With GGA-PBEsol, we obtain for NaInS2 (R-3m) a cell volume (hexagonal axes) of 248.7 Å³ and a number of atoms in the cell of 12.
With r²SCAN, we obtain for Mg₆AuGa₂ (P6̄2m, no. 189) a unit cell volume of 176.7 Å³ and a number of atoms in the cell of 9.
Calculations on NaI (Fm-3m) with GGA-PBE yield a unit-cell volume of 277.6 Å³ and a number of atoms in the cell of 8.
With SCAN, we obtain for Mn3SbON3 (R3m) a volume of the unit cell (hexagonal axes, 24 atoms) of 318.0 Å³.
Calculations on Mn₅FeC₃ (P2/m, no. 10) with r²SCAN yield a conventional cell volume (18 atoms) of 186.7 Å³ and a volume per atom of 10.37 Å³.
With GGA-PBE, we obtain for HfZrGeSiO₈ (I4̄, no. 82) a unit cell volume of 247.6 Å³ and a number of formula units Z of 2.
With GGA-PBEsol, we obtain for TaPt (Cmcm, no. 63) a unit-cell volume of 130.5 Å³, a number of formula units Z of 4 and a volume per atom of 16.31 Å³.
With r²SCAN, we obtain for Ca₅SeS₄ (I4/mmm, no. 139) a conventional cell volume (20 atoms) of 474.2 Å³ and a volume per atom of 23.71 Å³.